Calculated properties

Within PBEsol, PdAuSn8 (C222) (-1.5% biaxial strain in the (001) plane) is found to have a calculated band gap of 0.00 eV. Within r2SCAN, B2 VMn (no spin) is found to have a calculated band gap of 0.00 eV. PbZnF4 (Cmc21) was studied in AM05, where its calculated band gap equals 4.64 eV. AgCoO2 (R-3m) (-0.75% uniaxial strain along [0001]) was studied in r2SCAN, where its calculated band gap equals 1.09 eV. Within r2SCAN, RbNa2BN2 (Immm) is found to have a calculated band gap of 1.57 eV. TaV2B6 (R-3m) was studied in revTPSS, where its calculated band gap equals 0.00 eV. Within PBE, the (11-20) facet of In2GaAlN4 (P3m1) (6.7 Å film) is found to have a calculated band gap of 0.92 eV. Within r2SCAN, OsO2 (Pa-3) is found to have a calculated band gap of 0.00 eV. rock-salt BaSe (-3% uniaxial strain along [111], other dimensions held) was studied in GLLB-SC, where its calculated band gap equals 3.73 eV. Experimentally, unstrained BaSe (Fm-3m) has a band gap of 3.7 eV. In3NbTe4 (I-43m) was studied in HSE06, where its calculated band gap equals 1.26 eV. Ca3AsPO8 (R3m) was studied in HSE06@PBE, where its calculated band gap equals 6.43 eV. Within HSE06, Sr4Ta2O9 (P-3m1) is found to have a calculated band gap of 4.99 eV. When Sr4Ta2O9 (cubic) is measured, the band gap is 4.81 eV (powder).